C12F8N4S2 (C2/m) (at p = 3 GPa) was studied in r2SCAN+D3(BJ), where its longest distance from F to its first shell of neighbours equals 1.320 Å and its change in volume equals -12.51 %.